Cu2Al2Te3Se [C2] by r²SCAN+rVV10 (remark: no self-trapped carrier was found) -> STH binding energy 0.00 eV
Al$_{2}$As$_{2}$GeO$_{12}$Si [No. 35] by r²SCAN -> STH binding energy 0.11 eV, depth of the in-gap state of the self-trapped hole 0.75 eV